DFT results

- Zn4SSe3 (No. 6): MACE-MPA-0+D3(BJ) (machine-learned potential) unit cell volume (8 atoms) 175.7 Å³
- Sr2RuNbO6 (P-62c): DFT-r2SCAN unit cell volume (40 atoms) 512.0 Å³
- thallium fluoride (No. 57): r2SCAN+rVV10 unit cell volume 164.3 Å³, number of formula units Z 4
- ZnCoCa2O2S2 (No. 156): DFT-PBEsol unit cell volume (Z = 1) 130.9 Å³, volume per atom 16.37 Å³
- Zn2NiCoSc2 (No. 51): DFT-r2SCAN unit cell volume (12 atoms) 177.0 Å³, volume per atom 14.75 Å³
- NiPtMnCo2Fe5 (No. 6): DFT-PBEsol unit cell volume (Z = 1) 115.1 Å³
- Li8SnB (I4/mmm): DFT-PBE unit cell volume 692.0 Å³, number of formula units Z 4, volume per atom 17.30 Å³
- V6CrGe (Pm-3): DFT-PBEsol unit cell volume 102.2 Å³, number of atoms in the cell 8
- gallium arsenide: AM05 unit cell volume 185.2 Å³, number of formula units Z 4
- Ga3Ba4Si (No. 25): DFT-r2SCAN unit cell volume (8 atoms) 278.7 Å³
- Cd6TeS5 (Cm): r2SCAN+D3(BJ) unit cell volume (Z = 2) 629.6 Å³
- Al3Ir (No. 63): DFT-r2SCAN unit cell volume (16 atoms) 238.7 Å³
- ReLi2Se3 (No. 167): MACE-MPA-0 (machine-learned potential) unit cell volume (hexagonal axes, Z = 6) 631.9 Å³, volume per atom 17.55 Å³
- Ga4Er (No. 65): DFT-r2SCAN unit cell volume 370.4 Å³, number of formula units Z 4
- HgZn4STe4 (No. 160): MS0 unit cell volume (hexagonal axes) 828.5 Å³, number of formula units Z 3
- BiAg (No. 51): DFT-PBEsol unit cell volume 191.2 Å³, number of atoms in the cell 8
- Hf4BNO2 (P2/m): MACE-MPA-0 (machine-learned potential) unit cell volume (8 atoms) 98.55 Å³
- HgNaCsTe2 (No. 119): DFT-PBEsol unit cell volume 346.5 Å³, number of atoms in the cell 10
- Nb2MgO4 (No. 12): DFT-r2SCAN unit cell volume (Z = 2) 158.8 Å³
- Al10ZnO16 (No. 160): DFT-r2SCAN unit cell volume (hexagonal axes) 751.7 Å³, number of formula units Z 3
- Ca2MgWO6 (R3): r2SCAN+U unit cell volume (hexagonal axes) 350.4 Å³, number of formula units Z 3
- In2CdGeN4 (No. 121): r2SCAN+rVV10 unit cell volume (Z = 2) 227.0 Å³
- SnSi2O6 (No. 21): PET-OMat-S+D3(BJ) (machine-learned potential) unit cell volume (Z = 2) 292.1 Å³, volume per atom 16.23 Å³
- VW4Cr5 (P4/mmm): DFT-r2SCAN unit cell volume 134.9 Å³, number of atoms in the cell 10
- MnRu2Sb (R-3m): CHGNet 0.3.0 (machine-learned potential) unit cell volume (hexagonal axes, 12 atoms) 181.4 Å³
- RhTa (No. 123): DFT-PBEsol unit cell volume (Z = 1) 30.74 Å³
- SrAl2TiO6 (Cmcm): DFT-r2SCAN unit cell volume 502.0 Å³, number of atoms in the cell 40
- BiCaI (No. 63): r2SCAN+rVV10 unit cell volume 437.6 Å³, number of formula units Z 4
- MgCo6Si6 (P6/mmm): PET-OMat-S (machine-learned potential) unit cell volume (13 atoms) 154.9 Å³
- CdMgH4F8 (No. 22): DFT-PBEsol unit cell volume 522.8 Å³, number of formula units Z 4
- CsCl-type MgY: DFT-PBEsol unit cell volume (Z = 1) 53.08 Å³
- Sn2KCsO3 (No. 8): DFT-r2SCAN unit cell volume 334.6 Å³, number of atoms in the cell 14